Computed values

crystal, space group, case, method, remark, result
amorphous Sn0.71Mg0.29Ox, -, -, r²SCAN+rVV10, a learned potential made the glass; this method failed its lab check; its conductivities tend to be low, Allen-Feldman thermal conductivity (100 K) 0.431 W/(m K); Allen-Feldman thermal conductivity (150 K) 0.595 W/(m K); Allen-Feldman thermal conductivity (200 K) 0.712 W/(m K); Allen-Feldman thermal conductivity (250 K) 0.793 W/(m K); Allen-Feldman thermal conductivity (400 K) 0.919 W/(m K); Allen-Feldman thermal conductivity (500 K) 0.957 W/(m K)
α-As2Te3, C2/m, As_{i} center, r²SCAN+rVV10 with HSE06 band edges, "further charges may be stable; From another starting structure this defect rearranged the whole cell, so a lower form exists, its energies are upper limits, and its levels may be wrong", transition level above valence band (+3/+1) 0.44 eV; transition level below conduction band (+3/+1) 0.32 eV
orthorhombic Zn3Sn2O7, Cmc2_1, -, DFT-r2SCAN, -, electron effective mass 0.22 m_e
rhombohedral FrFeF6, R-3m, -, r²SCAN+rVV10, -, volume 17 Å³/atom
tetragonal ordered Hf0.5Ti0.5O2, I4_1md, -, DFT-r2SCAN, has imaginary modes, most imaginary phonon frequency -54 cm-1; highest phonon frequency 813 cm-1
cubic HfNiCuAl, F-43m, -, DFT-PBEsol, -, elastic constant C44 72.19 GPa; Poisson's ratio (Hill average) 0.346; longitudinal speed of sound in a polycrystal 4.923 km/s; transverse speed of sound in a polycrystal 2.387 km/s; elastic Debye temperature 331.2 K
monoclinic GeSiS3, P2_1/c, Si_{i} center, DFT-HSE06, -, transition level above valence band (+4/+3) 0.02 eV; transition level below conduction band (+4/+3) 2.88 eV; transition level above valence band (+3/+2) 0.06 eV; transition level below conduction band (+3/+2) 2.84 eV; transition level above valence band (+2/0) 1.19 eV; transition level below conduction band (+2/0) 1.71 eV
Sc3InO, Pm-3m, +0.5% uniaxial strain along [111], DFT-PBEsol, -, "density of states within about 0.2 eV of the Fermi level 0.636 states/eV per atom; energy relative to the unstrained cell 0.210 meV/atom; uniaxial stress, positive in tension 0.880 GPa"
cubic IrAg7, Fm-3m, (001) plane strained biaxially by +1.5%, DFT-HSE06, -, lowest optical phonon at the zone centre (negative if imaginary) 66.71 cm⁻¹
"amorphous lanthanum-hafnium-oxygen (18.2 at.% La, 18.2 at.% Hf and 63.6 at.% O)", -, "Va_{O} center, averaged over sites", DFT-HSE06, this method failed its lab check; a learned potential made the glass, effective correlation energy U (charge +1) 0.32 eV; effective correlation energy U (charge 0) 0.51 eV; effective correlation energy U (charge -1) 0.30 eV
rock-salt CdSe, -, "(001)-plane biaxial strain: +2%, cell clamped out of plane", HSE12, -, lowest optical phonon at the zone centre (negative if imaginary) 42.85 cm⁻¹
tetragonal Ni5Zn2Al, I4/mmm, "(001) surface, terminated by 2 Ni, with NiAl beneath", DFT-r2SCAN, -, work function 4.8 eV
orthorhombic PdPt2P, Cmcm, -, DFT-r2SCAN, -, interband ε2 (0.5 eV) 17; interband ε2 (0.75 eV) 25; interband ε2 (1 eV) 31; interband ε2 (1.25 eV) 29; interband ε2 (1.5 eV) 26; interband ε2 (2 eV) 22
tetragonal YbPd2Si2, I4/mmm, "(101) surface, terminated by a half layer of Yb, with Pd beneath", DFT-r2SCAN, -, tensile surface stress averaged over directions 0.6 N/m
LiMnI4, P2/m, -, r²SCAN+rVV10, -, elongation of the equilibrium shape 1.51; flatness of the equilibrium shape 1.4; share of the equilibrium shape on its main form of face 35 %; mean surface energy of the equilibrium shape 0.17 J/m²; formation energy of a 5 nm particle -0.775 eV per atom; sphericity of the equilibrium shape 0.85
monoclinic LiFe3Cl9, Cc, -, r²SCAN+U+rVV10, -, mean Bader charge (Li) 0.90 e; mean Bader charge (Fe) 1.51 e; mean Bader charge (Cl) -0.60 e
rhombohedral Ba3Rh2RuO9, R3m, -, DFT-HSE06, -, calculated band gap 1.4 eV
Fe2AlO4 spinel, -, -, r²SCAN+U, -, magnetic moment 0.0 μB/atom
trigonal Ge3Si2C, P3m1, (11-20) plane strained biaxially by +0.8%, SG4, -, volume 18 Å³/atom
orthorhombic SrYMg4Co2, Amm2, in the SrYMg4Pt2 lattice, DFT-r2SCAN, -, magnetic moment 0.3 μB/atom
tetragonal HfNi2Si2, I4/mmm, -, DFT-r2SCAN, -, energy of the cheapest swap of two unlike atoms 2.08 eV
Sr2ScPt4Ge3, P-4m2, -, DFT-r2SCAN, -, shear modulus 31.9 GPa; Young's modulus 87.0 GPa; Poisson ratio 0.36; density 10 g/cm³; hydrostatic bulk modulus 105 GPa; universal anisotropy index 0.85
GeS, P3m1, -, r²SCAN+rVV10, without LO-TO splitting, highest zone-center phonon 373 cm-1
YHf2Ga4, I4/mmm, -, DFT-r2SCAN, -, permittivity at 633 nm (ε1) 4.3; permittivity at 633 nm (ε2) 13
monoclinic ordered Ga0.25Al0.75N, Pm, "(001) surface, GaN-terminated, with AlN beneath, from the bulk band edges", DFT-HSE06, -, surface electron affinity 1.8 eV
amorphous As15S85, -, -, r²SCAN+rVV10, a learned potential made the glass, harmonic heat capacity (100 K) 0.346 J/(g K); harmonic heat capacity (150 K) 0.442 J/(g K); harmonic heat capacity (200 K) 0.505 J/(g K); harmonic heat capacity (250 K) 0.546 J/(g K); harmonic heat capacity (300 K) 0.572 J/(g K); harmonic heat capacity (400 K) 0.602 J/(g K)
orthorhombic PdGe2, Cmce, -, DFT-r2SCAN, -, resistivity times mean free path along worst axis 34.6 ×10⁻¹⁶ Ω m²
SrZnSbF, P4/nmm, -, DFT-r2SCAN, -, "electrons per atom (filled shells, Zn 3d) 10; band centre from the valence band top (filled shells, Zn 3d) -7.62 eV; electrons per atom (filled shells, Sb 5s) 1.8; band centre from the valence band top (filled shells, Sb 5s) -9.36 eV; electrons per atom (filled shells, Sb 5p) 4.7; band centre from the valence band top (filled shells, Sb 5p) -2.50 eV"
triclinic ordered Hf2Ta0.5Nb0.5Se3Te3, P1, -, r²SCAN+rVV10, -, calculated band gap 0.0 eV
Mg2CdTe3, Imm2, -, r²SCAN+rVV10, -, formation energy -0.9 eV/atom
tetragonal Fr5AuPoO2, P4/mmm, -, r²SCAN+rVV10, -, distance to the next valence band 0.00 eV
Ag3PSe4(010) on a CuGaSe2(101) substrate, -, -, r²SCAN+rVV10 with HSE06 band edges, -, valence offset (film less substrate) -0.53 eV; conduction offset (film less substrate) -0.57 eV